Simulation summary

At the DFT (r2SCAN) level, RaNH (space group I4mm) shows a volume of the conventional unit cell (6 atoms) of 115.3 Å³.
According to DFT-PBEsol, GeSn₃TeSe₃ (space group Immm) has a volume of the conventional unit cell of 839.2 Å³ and a number of formula units Z of 4.